formula & symmetry & system & measured & functional & result \\
\hline
SrRuO$_{3}$ & P6$_{3}$mc, hexagonal & - & SrRuO3 (orthorhombic, Pnma): density = 6.484 g/cm³ & r2SCAN & energy above hull 95 meV/atom; cohesive energy 5.28 eV/atom; density 5.74 g/cm³ \\
NaGeO$_{6}$I & P312, trigonal & -1% biaxial strain parallel to (0001) & - & PBEsol & lowest optical phonon at the zone centre (negative if imaginary) 149.1 cm⁻¹ \\